With DFT-r2SCAN, we obtain for cubic SnCoFeZr [#216] a Drude plasma frequency of 3.40 eV, a Fermi velocity vF (rms) of 4.47 ×10⁵ m/s and a λ × ρ0 of 20.4 ×10⁻¹⁶ Ω m². Calculations on orthorhombic V₄O₉ [#62] with r2SCAN+U yield a Drude plasma frequency of 1.31 eV, a Fermi velocity vF (rms) of 2.80 ×10⁵ m/s, a λ × ρ0 of 80.6 ×10⁻¹⁶ Ω m², a ħω_p,min of 0.06 eV, a largest principal plasma frequency of 2.27 eV and an electrical resistivity times electron mean free path (ρ·λ) for transport along the best axis of 26.9 ×10⁻¹⁶ Ω m². With DFT-r2SCAN, we obtain for Ti4AlSn [C2/m] a Drude plasma frequency of 3.43 eV, a Fermi velocity vF (rms) of 3.77 ×10⁵ m/s, a λ × ρ0 of 17.1 ×10⁻¹⁶ Ω m², a ħω_p,min of 1.85 eV, a largest principal plasma frequency of 4.99 eV and an electrical resistivity times electron mean free path (ρ·λ) for transport along the best axis of 9.00 ×10⁻¹⁶ Ω m². With DFT-r2SCAN, we obtain for hexagonal GaMnTaC [#186] a Drude plasma frequency of 2.69 eV, a Fermi velocity vF (rms) of 4.25 ×10⁵ m/s, a λ × ρ0 of 30.7 ×10⁻¹⁶ Ω m², a ħω_p,min of 1.20 eV, a largest principal plasma frequency of 3.18 eV and an electrical resistivity times electron mean free path (ρ·λ) for transport along the best axis of 22.2 ×10⁻¹⁶ Ω m².